DFT results

monoclinic Ag2Mg3Y2 (C2/m, monoclinic) by r2SCAN -> compression modulus 57 GPa
Sc2AgGa3 (Pmm2) by r2SCAN -> compression modulus 92 GPa
monoclinic SnTeS (P2_1/c, monoclinic) by r2SCAN+rVV10 -> compression modulus 14 GPa
C6H12O4S (P21) by r2SCAN+rVV10 -> compression modulus 22 GPa
monoclinic Al16Ni7HgO32 (Cm, monoclinic) by r2SCAN+U -> compression modulus 206 GPa
Cs2ZnF5 (P4/mmm) by SevenNet-l3i5 (machine-learned potential) -> compression modulus 18 GPa
La2AsN (P2/c) by r2SCAN+rVV10 -> compression modulus 54 GPa
orthorhombic tantalum digermanide (TaGe2) (Pnma, orthorhombic) by r2SCAN -> compression modulus 154 GPa